* amorphous Ti38Ba31Nb31 oxide: r2SCAN+rVV10 (remark: a learned potential made the glass; this method failed its lab check; its conductivities tend to be low) Allen-Feldman thermal conductivity at 100 K 0.327 W/mK, Allen-Feldman thermal conductivity at 150 K 0.431 W/mK, Allen-Feldman thermal conductivity at 200 K 0.506 W/mK, Allen-Feldman thermal conductivity at 250 K 0.561 W/mK, Allen-Feldman thermal conductivity at 400 K 0.655 W/mK, Allen-Feldman thermal conductivity at 500 K 0.685 W/mK
* Im-3m Cs(110) on I41md NbAs(001), fit 3: r2SCAN+rVV10 shortest distance across the interface 3.42 Å
* Hf2AuZn16 (R3m): r²SCAN ⟨q_Bader⟩(Hf) 1.50 e, ⟨q_Bader⟩(Au) -1.03 e, ⟨q_Bader⟩(Zn) -0.12 e
* Sn2PtIrMg4 (P-6m2, #187): r²SCAN volume per atom 19.3 A^3/atom
* Ba2Zn2Ga2Cr7Sn2O22 (P-3m1): r2SCAN+U C11 312 GPa, C12 121 GPa, C13 84.2 GPa, C33 200 GPa, C44 55.8 GPa, C14 -2.8 GPa
* Al8Mg3La (P3m1, #156): r²SCAN La 5d projected DOS at the Fermi level (states/eV per La atom) 0.61, La 4f projected DOS at the Fermi level (states/eV per La atom) 0.091, Al 3p projected DOS at the Fermi level (states/eV per Al atom) 0.24
* AlPt2Ti (P4/mmm, #123), -1% biaxial strain in the (001) plane: r²SCAN volume per atom 14.7 A^3/atom
* CClN (Imm2, #44): r2SCAN+D4 reciprocal of the direction-averaged inverse hole effective mass 1.584 mₑ
* Al3NiFe2 (Pmmm, #47): r²SCAN volume per atom 12.4 A^3/atom
* Sn2LiAs3 (Cc, #9): r2SCAN+rVV10 occupied As 4p band center relative to the valence band maximum -2.48 eV
* Ga2CaTe4 (Cccm, #66), at 300 K: r2SCAN+rVV10 median group velocity of heat-carrying phonons along the direction of highest thermal conductivity 1.4 km s⁻¹, median relaxation time τ of the heat carriers in the direction of maximum thermal conductivity 10 ps
* InSc4C2Sb (P-6m2, #187): r²SCAN volume-normalised absorption cross-section of a small spherical particle in water over 400–700 nm 21 μm²/μm³, volume-normalised absorption cross-section of a small spherical particle in water over 700–1350 nm 5.4 μm²/μm³
* Al6Rh5Ru (Immm, #71), Sn_Al (next to 6 Rh and 2 Ru), 1 in 12: vdW-DF3-opt1 (remark: doubtful) DOS within ~0.4 eV of EF 0.289 states/eV per atom
* LiNbO3-type ULiO3: r2SCAN+U and HSE06 C11 175 GPa, C12 55.9 GPa, C13 58.0 GPa, C33 142 GPa, C44 73.6 GPa, C14 -19.7 GPa
* Na2Rb2P2Se6 (C2/m, #12): r2SCAN+rVV10 shifted to the HSE06 gap refractive index in the long-wavelength limit 2.11, optical dielectric constant 4.44, real part of the complex refractive index at 589 nm 2.21, optical anisotropy Δn in the long-wavelength limit 0.174, birefringence at 589 nm 0.204, Vd 14
* IrZnTeO6 (P-31c, #163): r²SCAN Vzz(Zn) 0.92 ×10²¹ V/m², η of the EFG at Zn 0.14, Zn quadrupolar coupling constant CQ (absolute value) 2.72 MHz, highest pure quadrupole resonance frequency of zinc 0.813 MHz, Vzz(Te) 7.33 ×10²¹ V/m², η of the EFG at Te 0.45
* L12 Pd3Ti, +2.4% biaxial strain in the (111) plane, other dimensions held: HSE06 strain energy 23.00 meV atom⁻¹, ⟨σ∥⟩ (tension positive) 9.727 GPa
* K2Na2CeO4 (C2/m), at 300 K: r²SCAN κL 4.2 W/mK, isotopically pure lattice thermal conductivity 4.2 W/mK, lattice thermal conductivity of a polycrystal with 100 nm grains 2.9 W/mK, phonon thermal diffusivity Dph 2.0 mm²/s, ρc_v 2.05 MJ/(m³ K), specific-heat-weighted anharmonic phonon linewidth in percent of frequency 3.2
* Ge6SSeTe4 (P3m1, #156): rMS-RPBEl (remark: doubtful: it includes the strain energy of another functional's geometry) enthalpy of formation -0.06 eV/atom
* InCdIr (Pmmm, #47), neutral v_In: r²SCAN net magnetic moment of the vacancy supercell relative to the pristine supercell 0.00 Bohr magnetons
* thortveitite-type manganese(II) pyroarsenate(110) slab, top layer 2 O, then Mn: r2SCAN+U calculated surface band gap 2.41 eV
* a-(B2O3)0.399(SiO2)0.601: r²SCAN (remark: a learned potential made the glass) low-frequency dielectric constant 3.545
* ordered In0.5Al0.5Cl3 (C2, #5), free-standing 2D crystal, 3 layers: rVV10 cleavage energy 0.24 J/m2
* TiCa4N4 (P-1, #2): r2SCAN+SOC hole-band spin splitting 0.00 meV, spin-splitting parameter α of the valence band 0.00 eV Å, SOC-induced conduction-band spin splitting 0.00 meV, k-linear conduction-band spin-splitting coefficient 0.00 eV Å
* Al3Rh2Mg (Cmcm, #63): r²SCAN reflectance trough wavelength 430 nm, reflectivity at the dip 27 %
* Ir3PtSc4 (I4/mmm, #139): r²SCAN phonon contribution to the basal-plane electrical resistivity at room temperature 12.74 uOhm cm, phonon-induced electrical resistivity in the c direction at room temperature 3.664 uOhm cm, electron-phonon interaction constant lambda 0.169, average distance an electron travels between collisions at room temperature 21.49 nm
* AuNiCr2 (P4/mmm, #123): PET-OMat-S (machine-learned potential) enthalpy of formation 0.24 eV/atom
* Ba2PoO (P4/nmm, #129): r2SCAN+rVV10 enthalpy of formation -2.40 eV/atom
* LiH4IO6·H2O (P-1, #2): r2SCAN+rVV10 C45 3.2 GPa, C46 -4.3 GPa, C56 4.2 GPa
* Mg4ZnSe5 (R3m), at 3 GPa: mBEEF (remark: doubtful: the cell isn't fully relaxed) calculated minimum direct energy gap 2.961 eV
* PbPtF6 (R-3m): r²SCAN (remark: has imaginary modes) optical dielectric constant 3.32, refractive index (RI) 1.82, optical birefringence 0.115, reflectance in the transparent region below the gap 0.085, αel 11.3 Å³ per formula unit, highest polar LO phonon frequency 609 cm-1
* PdRhNi2 (I4/mmm, #139): r²SCAN calculated Eg 0.00 eV